Simulation summary

Mn₂Ba₃O₈ (No. 166) (gap: own, wavelength: 589, thickness: 500) was studied in r2SCAN+U with independent particles and r2SCAN+U's gap, at 589 nm, where its sub-direct-gap refractive index n(589 nm) equals 2.39 and its birefringence Δn at 589 nm for a photon energy below the direct gap equals 0.005.